rhombohedral CaSnN₂ (R3̄m), carriers: electrons by a model fitted to full electron-phonon transport (PBEsol, on bands fitted to HSE06's) -> peak directionally averaged thermoelectric power factor for electrons, predicted by a model fit to full matrix elements 10 μW/(cm K²)